Calculated properties

Task: estimate the r2SCAN + SOC result for RhFe4V [Cmmm].
Answer: orbital moments (spins along c, V) -0.027 μB and orbital moments (spins along b, V) -0.020 μB